crystal; space group; functional; result
Pd2ZnSb; Fm-3m; r²SCAN; unit cell volume (16 atoms) 262.4 Å³
Si4Sn3Ge; P-43m; PBE; "unit cell volume 210.9 Å³; number of atoms in the cell 8"